DFT results

At the r2SCAN+rVV10 level, SrInP (Pnma) shows a solar absorptance at zero transmittance of 63 %, a visible light transmittance of a 10 nm film of 31 %, a width of the hyperbolic region of 0.00 eV and an average interband ε₂ between 800 and 2500 nm of 6.3.